Simulation summary

a-Ge₂₄As₂₂Se₂₅S₂₉ (at.%) was studied in r2SCAN with HSE06's shift (remark: a learned potential made the glass), where its refractive index at 1550 nm equals 2.596. Within r2SCAN with HSE06's shift, a-In₁₄Sn₆Ge₉Se₇₁ (at.%) (remark: a learned potential made the glass) is found to have a refractive index at 1550 nm of 2.749. Within r2SCAN with HSE06's shift, amorphous Sb23Ge14Se63 (remark: a learned potential made the glass) is found to have a refractive index at 1550 nm of 2.836. Within r2SCAN with HSE06's shift, a-Sb₁₁Te₈₉ (at.%) is found to have a refractive index at 1550 nm of 5.148. a-Ge₁₆As₁₁Se₇₃ (at.%) was studied in r2SCAN with HSE06's shift (remark: a learned potential made the glass), where its refractive index at 1550 nm equals 2.596.